Simulation summary

HgP₂H₄ in Cc, monoclinic | r2SCAN meta-GGA | hole mass 4° off the a-axis: 0.32 m_0 | hole effective mass mh* at 4° from the (001) normal: 5.5 m_0 | b-axis hole mass mh,b: 23 m_0
6H-ZnS in P6₃mc, hexagonal, Zn-site Al, Wyckoff 2b, x = 1/3, y = 2/3, z = 0.17, at the chemical potential limit most favourable to the defect | r2SCAN with HSE06 band edges | E_form (EF at midgap): -0.33 eV
Al₄SnSiSe₂ in I4̄, tetragonal | DFT (PBEsol) | incompressibility: 56 GPa
SbSiTe₃ in R3̄, rhombohedral, (101̄7) facet, outermost layer Te, subsurface Te (out of SiTe), Si (out of SiTe), Sb, Te and Te, from the bulk band edges | r2SCAN+rVV10 | conduction band minimum below the vacuum level: 4.07 eV
C₅Sn₃ in R3m, rhombohedral | SevenNet-l3i5 (machine-learned potential) | average volume per atom: 13.8 Å³ per atom
LaOSe in Cmce | r2SCAN meta-GGA | Se rms displacement from equilibrium along a, ⟨u_a²⟩^(1/2), at 298 K: 0.096 Å | root mean square displacement (RMSD) of Se along the crystallographic b axis at 298 K: 0.115 Å | root mean square atomic displacement (Se, ∥ c, 298 K): 0.115 Å
Zn₂GeSiN₄ in I4̄, tetragonal, Si-site P, chemical potentials set by the host's decomposition products | r2SCAN with HSE06 band edges | E_form (EF at midgap): -0.26 eV
Hf₂MnCo₃ in R3̄m, rhombohedral | DFT (PBEsol) | elastic stiffness c13: 135.1 GPa | elastic stiffness c33: 358.7 GPa | elastic stiffness c44: 74.29 GPa | max. atomic spin moment ms: 1.861 Bohr magnetons | orbital moment m_orb of the most strongly magnetic element: -0.002 Bohr magnetons | Poisson's ratio from the Hill-averaged bulk and shear moduli: 0.296
LaSeH in P6̄m2, hexagonal, in the LuSeH lattice | DFT (PBEsol) | median optical transition energy E_med: 5.214 eV
Li₂MgSnCl₆ in R3, rhombohedral | r2SCAN meta-GGA | m*_DOS (electrons): 1.3 m_0 | effective density of states in the conduction band at 300 K: 3.7e+19 cm⁻³ | energy separation between the two lowest conduction bands: 0.62 eV | hole eff. mass: 5.2 m_0 | hole density-of-states effective mass: 9.9 m_0 | 300 K effective density of valence-band states NV: 7.8e+20 cm⁻³
MgZnSe₂ in P4̄m2, tetragonal, Zn-site Li | r2SCAN+rVV10 with HSE06 band edges (remark: further charges may be stable) | E_ZPL (electron capture, initial charge 0): 2.41 eV | Franck-Condon shift dFC for capture of an electron by a center of charge 0: 0.57 eV | mean phonon energy Eph for capture of an electron by the 0 charge state: 27 meV | lower limit on the Huang–Rhys factor for electron capture by a center of charge 0: 21.3 | configuration-coordinate crossing-point barrier for electron capture by the 0 charge state: 1.47 eV | photoluminescence peak energy for radiative recombination of a conduction-band electron with the defect in charge state 0: 1.83 eV
CsCaCrF₆ in Imma, orthorhombic | r2SCAN+U shifted to the HSE06 gap | direct absorption onset at α = 1 μm⁻¹: 6.95 eV | computed onset–gap separation (E_onset − E_gap): 1.54 eV | direct absorption onset at α = 10 μm⁻¹: 6.99 eV | linear absorption coefficient (direct transitions, 589 nm): 0.00 per μm | ideal solar cell efficiency for a 0.5 μm thick absorber with direct absorption only: 0.0 %
LaAg₄Ga₈ in I4/mmm, tetragonal | r2SCAN meta-GGA | reflectivity (450 nm): 69 % | reflectivity (550 nm): 70 % | reflectivity (633 nm): 73 % | reflectivity (650 nm): 73 %
Ba3Cu2In2O5Se2 in I4/mmm, (103) surface | r2SCAN meta-GGA | specific surface energy: 0.74 J/m²
MgZrPd₂, (110)-cut slab, ~9 Å thick, outermost Mg replaced by Zn | MS1 (remark: doubtful) | electronic density of states near the Fermi level (within about 0.2 eV): 0.614 states/eV per atom
Ti₃Co₆Ni₂Pt in C2/m, monoclinic | r2SCAN meta-GGA (remark: doubtful) | net spin moment: 0.46 μB/atom
C₃H₉Br₃P₂ in P2₁/c, monoclinic | r2SCAN+rVV10 | band-gap shift per unit pressure: 5.9 meV/GPa | computed bandgap volume deformation potential αV: -0.07 eV | computed V(∂Eg^dir/∂V): -0.17 eV | K: 11.5 GPa
Na4VO4 in P-1 | r2SCAN+U | average Bader volume of Na: 8.9 Å^3 | average Bader volume of V: 8.8 Å^3 | average Bader volume of O: 19.5 Å^3
V₄BC₂ in Cmcm, orthorhombic | r2SCAN meta-GGA | unscreened plasma frequency: 2.59 eV | √⟨v_F²⟩: 2.38 ×10⁵ m/s | interconnect figure of merit ρλ: 19.4 ×10⁻¹⁶ Ω m² | minimum plasma energy ħω_p: 2.33 eV | maximum plasma frequency: 3.00 eV | resistivity scaling figure of merit ρλ for the best axis: 16.2 ×10⁻¹⁶ Ω m²
SeOF in P1, triclinic | r2SCAN+rVV10 | formation energy relative to the convex hull: 144 meV/atom | cohesive energy (E_coh): 3.17 eV atom⁻¹ | D_calc: 3.99 g/cm³
half-Heusler ScNiBi | r2SCAN+rVV10 | DOS effective mass of electrons mde: 2.57 m_0 | DOS effective mass md* for holes: 1.20 m_0 | smallest splitting between the lowest and next conduction bands near the conduction band minimum: 1.48 eV | effective electron mass mn* in the direction of lowest mass: 0.73 m_0 | largest principal value of the conduction-band effective mass tensor: 0.73 m_0 | energy separation between the CBM and the opposite-spin conduction band edge: 0.00 eV
B2 HfPt | r2SCAN meta-GGA | Hf–Pt nearest-neighbor distance: 2.87 Å
ScTi₂TaC₄ in I4/mmm, tetragonal | r2SCAN meta-GGA | worst-axis ρ0λ: 27.2 ×10⁻¹⁶ Ω m²
CaMgPH in R3̄m, rhombohedral, ε_biax = -1% in the (112̄0) plane | DFT (PBEsol) | lowest zone-centre optic mode frequency (negative when imaginary): 128.1 1/cm